DFT-PBEsol predicts that Ag₄Mg₅Tl [P4/mmm] has a reflectance R at λ = 589 nm of 81.12 %, a refractive index n (λ = 589 nm) of 1.176, an extinction coefficient at 589 nm of 4.493, a refractive index n (λ = 193 nm) of 0.540 and an extinction coefficient at 193 nm of 1.357.